formula  symmetry  case  functional  real part of the refractive index at 589 nm including spin-orbit effects (provided the direct gap exceeds the photon energy)  Δn at 589 nm (with SOC, for hν < direct E_g)
Hf1 O6 Sn2  Pnnm  gap: HSE06, wavelength: 589, thickness: 500  PBE with spin-orbit coupling, by independent particles and with the shift to HSE06's gap, at 589 nm  2.04  0.096